compound; space group; method; remark; result
triclinic LaMoO5; P-1, triclinic; r²SCAN+U; -; net moment 0.00 μB/formula unit
tetragonal Cu6Fe2ZrS8; P-4m2, tetragonal; r2SCAN meta-GGA; not the ground state; total spin moment per formula unit 7.20 μB
cubic Sn3MnO; Pm-3m, cubic; r2SCAN meta-GGA; another spin order may be lower; total magnetic moment 4.37 μB per formula unit
trigonal Pt15GaSi24; P3m1, trigonal; r2SCAN meta-GGA; -; total magnetic moment 0.00 μB/formula unit
monoclinic Ni5RhSe12; C2/m, monoclinic; r²SCAN+rVV10; -; magnetic moment 0.00 μB per formula unit
triclinic Nd3Cu2Sc(SO4)4(TeO3)4; P1, triclinic; r²SCAN+U; 4f moments left out; total magnetic moment per formula unit 0.00 μ_B
tetragonal Li2SrRuSi; P4/nmm, tetragonal; r2SCAN meta-GGA; -; total spin moment 0.00 μB per formula unit
trigonal La4Ti2W7O27; P-3, trigonal; r2SCAN meta-GGA; -; total spin moment per formula unit 0.00 μB
CuCoNi2; F-43m; DFT-LDA; another spin order may be lower; total spin moment per formula unit 2.57 μB
orthorhombic Cr3Co; Cmcm, orthorhombic; DFT (PBEsol); "doubtful; another spin order may be lower"; total spin moment per formula unit 2.75 μB
RhPdAl2; Fm-3m; r2SCAN meta-GGA; -; total magnetic moment per formula unit 0.00 μ_B
hexagonal SbPoCl; P63mc, hexagonal; HSE06+D3; -; total magnetic moment 0.00 μB/formula unit
tetragonal MgZn3Fe8O16; P-4m2, tetragonal; PBE+U; -; total magnetic moment 0.00 μB/formula unit
orthorhombic LaCuSnS3; Cmcm, orthorhombic; r2SCAN meta-GGA; -; magnetic moment 0.00 μB per formula unit
rhombohedral CdInSbTe; R3m, rhombohedral; r²SCAN+rVV10; -; magnetic moment 0.00 μB per formula unit
orthorhombic KCaBr3; Cmcm, orthorhombic; r²SCAN+rVV10; -; total magnetic moment per formula unit 0.00 μB
trigonal CdSb2O6; P-31m, trigonal; r²SCAN+rVV10; -; magnetic moment 0.00 μB/formula unit
Ag3Cd2ScSn12Te18; P2/m; r2SCAN meta-GGA; -; net moment per formula unit 0.00 μB
monoclinic YRhNi2; C2/m, monoclinic; GAM; another spin order may be lower; total magnetic moment 1.06 μB per formula unit
V4CoNi3Cu4; P2/m; r2SCAN meta-GGA; -; magnetic moment 0.00 μB per formula unit
Sr3Al2O6; R32; r2SCAN meta-GGA; -; magnetic moment per formula unit 0.00 μB
orthorhombic TaSn2; Fddd, orthorhombic; r2SCAN meta-GGA; -; total magnetic moment per formula unit 0.00 μ_B
monoclinic Al2Si2O7; C2/m, monoclinic; HSE06 hybrid DFT; -; total magnetic moment per formula unit 0.00 μ_B
tetragonal Ca2PtFeN; P4/mmm, tetragonal; r2SCAN meta-GGA; another spin order may be lower; net magnetic moment 3.08 μB per formula unit
tetragonal Pd5Cd3; I4/mmm, tetragonal; r²SCAN+rVV10; -; total spin moment 0.00 μB per formula unit
monoclinic FePdNi4; C2/m, monoclinic; optPBE-vdW; -; magnetic moment 5.48 μB/formula unit
orthorhombic CaLaPd2In4; Amm2, orthorhombic; r2SCAN meta-GGA; -; magnetic moment 0.00 μB per formula unit
hexagonal Ca3CoGa3Ge2; P-62m, hexagonal; r2SCAN meta-GGA; -; magnetic moment 0.00 μB/formula unit
hexagonal NbAuAl; P63/mmc, hexagonal; r2SCAN meta-GGA; -; total spin moment per formula unit 0.00 μB
monoclinic KCuMnF6; P2/m, monoclinic; r2SCAN meta-GGA; the magnetic order is undecided; total spin moment per formula unit 4.00 μB
Mg5TiO6; P-3m1; r2SCAN meta-GGA; -; magnetic moment 0.00 μB per formula unit
tetragonal Sc4MnZn3; P4/mmm, tetragonal; r2SCAN meta-GGA; -; net moment per formula unit 2.85 μB